Simulation summary

PtFe₂Ir (P4/mmm) / AM05 / total magnetic moment per formula unit: 0.00 μB
(C₂H₈N)₂(Br₂)Br₂ (C2/m) / r²SCAN+rVV10 / total magnetic moment per formula unit: 0.00 μB
Mg2HgO3 (R-3m) / r2SCAN / total magnetic moment per formula unit: 0.00 μB
sodium triborate (NaB₃O₅) (I-42d) / r²SCAN+rVV10 / total magnetic moment per formula unit: 0.00 μB
Cu₃Mg₂Gd (P4/nmm) / r2SCAN / total magnetic moment per formula unit: 0.00 μB
MnBiSe₂Br (C2/m) / r²SCAN+rVV10 / total magnetic moment per formula unit: 0.00 μB
lanthanum(III) fluoride (LaF₃) (R-3c) / r²SCAN+rVV10 / total magnetic moment per formula unit: 0.00 μB
C15 Co₂Sc / vdW-DF-C09 / total magnetic moment per formula unit: 0.39 μB
Ba2MgMn2Zn5Ge2As2 (I4/mmm) / r2SCAN / total magnetic moment per formula unit: 0.00 μB
PbLiF₃ (P4mm) / r2SCAN / total magnetic moment per formula unit: 0.00 μB
VMnCsBr₆ (P3m1) / r²SCAN+U+rVV10 (remark: the magnetic order is undecided) / total magnetic moment per formula unit: 0.00 μB
AlSrGeH (P3m1) / HSE06 / total magnetic moment per formula unit: 0.00 μB
VHf₃S₈ (R-3m) / r²SCAN+SOC (remark: another spin order may be lower) / total magnetic moment per formula unit: 1.00 μB
Ba₂O (P4/nmm) / r2SCAN / total magnetic moment per formula unit: 0.00 μB
KMnV2O7 (P2/c) / r2SCAN (remark: another spin order may be lower) / total magnetic moment per formula unit: 4.00 μB
NiCd₅O₆ (P31m) / optB88-vdW+U (remark: doubtful: the run may have ended in a false, metastable or unconverged electronic or spin state; another spin order may be lower) / total magnetic moment per formula unit: 2.20 μB